r²SCAN+U predicts that NaCo3O6 (#63) has a unit cell volume of 456.0 Å³ and a number of atoms in the cell of 40. r²SCAN predicts that NaNpTe2O8 (P-1) has a unit cell volume (12 atoms) of 188.2 Å³. GGA-PBEsol gives ordered Sr1.5Ca1.5AuZn0.5Hg0.5 (#38) a cell volume (20 atoms) of 599.4 Å³. PET-OMAD-S (machine-learned potential) predicts that Ba2Cu2SSe2 (#12) has a unit cell volume of 329.8 Å³ and a number of atoms in the cell of 14.